DFT results

At the PET-OMAD-S (machine-learned potential) level, chalcopyrite GaAgS2 in I-42d, #122 shows a volume of the conventional unit cell (Z = 4) of 335.4 Å³.

At the r2SCAN+rVV10 level, LaAcBr2 (lanthanum actinium bromide) in P-3m1, #164 shows a volume of the conventional unit cell (Z = 1) of 120.3 Å³.

At the DFT (PBEsol) level, Ag2Zn4AlSi (silver zinc aluminum silicide) in P-6m2, #187 shows a volume of the conventional unit cell of 129.8 Å³ and a number of formula units Z of 1.

According to DFT (r2SCAN), Ca3As2F4 in Pmm2 has a volume of the conventional unit cell of 153.7 Å³ and a number of formula units Z of 1.

According to PBE+D3(BJ), PtTe (platinum telluride) in Fm-3m, #225 has a volume of the conventional unit cell (8 atoms) of 166.9 Å³.

According to MACE-MPA-0 (machine-learned potential), Ba2SrZn3O6 (barium strontium zinc oxide) in C2, #5 has a volume of the conventional unit cell of 408.1 Å³, a number of formula units Z of 2 and a volume per atom of 17.01 Å³.

At the MACE-MPA-0 (machine-learned potential) level, GdLiS2 (gadolinium lithium sulfide) in R-3m, #166 shows a volume of the conventional unit cell (hexagonal axes, Z = 3) of 250.5 Å³.

At the DFT (PBE) level, CuAu-ordered Ga0.5Al0.5N shows a volume of the conventional unit cell (4 atoms) of 45.69 Å³.

According to CHGNet 0.3.0 (machine-learned potential), Cs2RuCl6 (cesium ruthenium chloride) in Fm-3m, #225 has a volume of the conventional unit cell (36 atoms) of 1176 Å³ and a volume per atom of 32.67 Å³.

According to HISS+SOC, Zn5Mg3S6Te2 in P3m1, #156 has a volume of the conventional unit cell (16 atoms) of 365.8 Å³.

At the PET-OMat-S (machine-learned potential) level, intermetallic PtNi5Al6 in Cmmm, #65 shows a volume of the conventional unit cell of 300.5 Å³ and a number of atoms in the cell of 24.

At the PBE+U level, Fe2Te3O9 in P63/m shows a volume of the conventional unit cell of 455.6 Å³ and a number of formula units Z of 2.